Computed values

With HSE06 hybrid DFT, we obtain for RbScTe2 (R-3m) a theoretical bandgap of 1.6 eV.